Compound, Symmetry, Functional, Remark, Result
NiRhCo8, P4/m, PBEsol+SOC, another spin order may be lower, net moment per formula unit 14.86 μB
CsCl-type cobalt monosilicide, -, rSCAN, -, total magnetic moment 0.92 μB per formula unit
ReNbLa₂N₆, R3, r2SCAN, -, total spin moment 0.00 μB/formula unit
Sn6S5, C2/m, r2SCAN+rVV10, -, magnetic moment 0.00 μB per formula unit
Al₃Mg₈Cu₄SiSe₁₆, P-42m, r2SCANh, -, net moment per formula unit 0.00 μB
Ga₂Fe₆B, P-62m, HISS, -, total spin moment 15.80 μB per formula unit
Y₃CN, Fddd, r2SCAN, -, total magnetic moment per formula unit 0.27 μB
YSbO4, P2/c, r2SCAN, -, net moment 0.00 μB/formula unit